Calculated properties

| crystal | space group | theory | upper edge divided by lower edge of the lowest-frequency gap in the phonon spectrum computed with a machine-learning force field (1 without a gap) | MLIP zero-point energy E_ZPE [meV/atom] | harmonic lattice entropy at 298 K from ML force field phonons [J/(mol K)] | measured |
|---|---|---|---|---|---|---|
| Ru2VO7 | P2/c | PET-OMat, harmonic, on a structure that the potential relaxed and DFT didn't | 1.02 | 72.0 | 162 | - |
| Al2Si2O7 | C2/c | a learned potential, harmonic, on a structure that the potential relaxed and DFT didn't | 1.06 | 101.8 | 130 | Al2Si2O7 (phase not stated): standard entropy 32.612 cal/(mol K) (298 K) |
| V7Rh | Im-3m | a learned potential, harmonic, on a structure that the potential relaxed and DFT didn't | 1 | 39.7 | 212.0 | - |
| Pa2CrSi2 | Immm | PET-OMat, harmonic, on a structure that the potential relaxed and DFT didn't | 1.26 | 38.1 | 154.0 | - |
| Ca48SnGe7O64 | Fm-3m | a learned potential, harmonic, on a structure that the potential relaxed and DFT didn't | 1 | 61.5 | 2172 | - |
| LaYGa2O6 | R3 | a learned potential, harmonic, on a structure that the potential relaxed and DFT didn't | 1.05 | 63.0 | 201 | - |
| YTiSbO6 | P312 | a learned potential, harmonic, on a structure that the potential relaxed and DFT didn't | 1.05 | 72.8 | 155.7 | - |
| ZnSe2 | P-421m | a learned potential, harmonic, on a structure that the potential relaxed and DFT didn't | 1.09 | 28.7 | 111.3 | - |
| Zr2Nb5Pb | P4/mmm | a learned potential, harmonic, on a structure that the potential relaxed and DFT didn't | 1 | 26.1 | 296.8 | - |
| SrInAlO4 | Pnma | PET-MAD, harmonic, on a structure that the potential relaxed and DFT didn't | 1.02 | 67.4 | 137.9 | - |
| Mg2Ti3 | P4/nmm | PET-MAD, harmonic, on a structure that the potential relaxed and DFT didn't | 1 | 37.3 | 140.5 | - |
| (NO)(PF6) | P1 | a learned potential, harmonic, on a structure that the potential relaxed and DFT didn't | 1.08 | 84.0 | 205.2 | - |